Simulation summary

Task: estimate the DFT-HSE06 result for trigonal BaAlAsPO8 in P3m1, no. 156.
Answer: cell volume per atom 14.3 Å3/atom

Q: What does HSE06+D3 give for monoclinic CdSbO2F in P21/m, no. 11?
A: The cell volume per atom is 15.7 Å3/atom.

Q: What does DFT-r2SCAN give for monoclinic Hf8Co2Pt in C2/m, no. 12?
A: The cell volume per atom is 19.4 Å3/atom.

Q: What does DFT-r2SCAN give for LaIrPd in Imma (+1.5% biaxial strain in the (001) plane)?
A: The cell volume per atom is 19.5 Å3/atom.